Calculated properties

[HSE06] trigonal FeSnIrO₆ (P3̄1c): calculated least direct gap = 0.88 eV